Computed values

Within DFT-r2SCAN, LaBiO2S (P3m1) is found to have a maximum thickness-shear electromechanical coupling coefficient k² of 13.8 %, a largest thin-film piezoelectric coefficient e31,f of 1.77 C m⁻² and a max. energy harvesting FoM of 9.4 GPa.
Within DFT-r2SCAN, ZrTi2O6 (zirconium titanium oxide) (P1) is found to have a maximum thickness-shear electromechanical coupling coefficient k² of 0.5 %, a largest thin-film piezoelectric coefficient e31,f of 0.59 C m⁻² and a max. energy harvesting FoM of 0.68 GPa.
AgAlSiSe4 (I-4) was studied in r2SCAN+rVV10 and r2SCAN, where its maximum thickness-shear electromechanical coupling coefficient k² equals 1.7 %, its largest thin-film piezoelectric coefficient e31,f equals 0.20 C m⁻² and its max. energy harvesting FoM equals 0.55 GPa.
Within DFT-r2SCAN, Cu2InAlSe4 (copper indium aluminum selenide) (I-42m) is found to have a maximum thickness-shear electromechanical coupling coefficient k² of 0.5 %, a largest thin-film piezoelectric coefficient e31,f of 0.13 C m⁻² and a max. energy harvesting FoM of 0.17 GPa.